Simulation summary

* NaKPdC2 (space group P3m1): HSE06 hybrid DFT (remark: without LO-TO splitting) highest phonon wavenumber at q = 0 (without LO–TO splitting) 1924 cm^-1
* glassy Ga24Ge34Se42: r2SCAN+rVV10 (remark: a learned potential made the glass) density ρ 4.94 g/cc
* Er2(C2O4)(HPO3)2·4H2O (space group P-1): r2SCAN meta-GGA phosphorus 3p occupation number per atom 1.4, barycentre of the filled part of the P 3p band referenced to the valence band edge E_v -4.99 eV, oxygen 2p occupation number per atom 4.9, barycentre of the filled part of the O 2p band referenced to the valence band edge E_v -2.82 eV
* chalcopyrite AgGaS2 (space group I-42d), Ag on Ga's site: DD-RSH-CAM (remark: further charges may be stable) (0/1-) thermodynamic transition level above the valence band edge 0.87 eV, (0/1-) thermodynamic transition level below the conduction band edge 1.92 eV, (1-/2-) thermodynamic transition level above the valence band edge 1.45 eV, (1-/2-) thermodynamic transition level below the conduction band edge 1.34 eV
* MgZnTe2 (space group R3m), at 300 K: r2SCAN+rVV10 median mean free path of heat carriers 81 nm, median group velocity of heat-carrying phonons 1.9 km/s, median lifetime of the phonons responsible for heat conduction 52 ps
* Ba3FeTa2O9 (space group C2/m): r2SCAN+U average on-site plus induced spin moment μ_s per Fe 4 μB
* Y12Ni6P (space group Im-3): r2SCAN meta-GGA bare conduction-electron plasma energy E_p 1.58 eV, lowest plasmon excitation energy 13.00 eV, solar energy absorption of an opaque layer 46 %, visible light transmittance of a 10 nm film 26 %, average interband ε₂ between 800 and 2500 nm 35
* ZrAgGa (space group P-62m): r2SCAN meta-GGA zirconium 4d occupation number per atom 3.0, centroid of the occupied Zr 4d PDOS (E_F = 0) -1.93 eV, silver 4d occupation number per atom 9.7, centroid of the occupied Ag 4d PDOS (E_F = 0) -5.43 eV, gallium 4s occupation number per atom 1.2, centroid of the occupied Ga 4s PDOS (E_F = 0) -6.90 eV